Calculated properties

Calculations on triclinic BaAg$_{2}$VSe$_{3}$S (space group P1, no. 1) with r2SCAN+rVV10 yield a states at the Fermi level of 0.11 per eV per atom. Calculations on tetragonal NaTa$_{4}$Bi (space group P4/nmm, no. 129) with r2SCAN yield a net moment of 0.0 μB per atom. Calculations on monoclinic CdUO$_{2}$(TeO$_{3}$)$_{2}$ (space group C2/m, no. 12) with r2SCAN+rVV10 yield an electrons per atom (filled shells, Te 5s) of 1.4, a band centre from the valence band top (filled shells, Te 5s) of -7.95 eV, an electrons per atom (filled shells, Te 5p) of 1.9, a band centre from the valence band top (filled shells, Te 5p) of -4.01 eV, an electrons per atom (filled shells, O 2p) of 4.8 and a band centre from the valence band top (filled shells, O 2p) of -2.59 eV. With PBEsol, we obtain for rhombohedral SrPb$_{3}$S$_{4}$ (space group R-3m, no. 166) (-1% uniaxial deformation along [1-100]) (remark: without LO-TO splitting) a top optical phonon of 247 cm⁻¹. Calculations on NbAl5 (space group R32) with MACE-MPA-0 (machine-learned potential) yield an energy of formation of -0.3 eV per atom. With r2SCAN+rVV10 with HSE06 band edges, we obtain for the BAs(110)/GaF$_{3}$(01-12) heterointerface a valence offset (film less substrate) of 5.93 eV and a conduction offset (film less substrate) of -0.07 eV. With r2SCAN, we obtain for GaLaO$_{3}$ on top of GaN (remark: a learned potential made the glass) an insulator density of 5.607 g/cm³ and an insulator's optical permittivity of 3.736. Calculations on monoclinic ordered CuGe$_{2}$Sb$_{0.5}$As$_{2.5}$ (space group Cm, no. 8) with PET-OMat-S (machine-learned potential) yield a transverse speed of sound in a polycrystal of 2.153 km/s and an elastic Debye temperature of 249.0 K. With HSE06, we obtain for orthorhombic CsUWO$_{6}$ (space group Imma, no. 74) a computed least direct gap of 2.49 eV. With DD-r2SCANH with spin-orbit coupling, we obtain for rhombohedral ZrSn(BO$_{3}$)$_{2}$ (space group R-3, no. 148) an excess of the least direct gap over the band gap by DD-r2SCANH of 0.04 eV. Calculations on electrons trapped by the film itself in amorphous Si2N2O (mean over sites) with r2SCAN (remark: the same calculation in HSE06 failed its lab check in oxides; a learned potential made the glass) yield a transition level above valence band (0/-1) of 3.01 eV, a transition level above valence band (-1/-2) of 2.64 eV and a transition level above valence band (0/-2) of 2.83 eV. Calculations on AlTaO4 (space group Pnc2) with r2SCAN yield a rms displacement at 298 K (O, a) of 0.065 Å, a rms displacement at 298 K (O, b) of 0.068 Å and a rms displacement at 298 K (O, c) of 0.069 Å.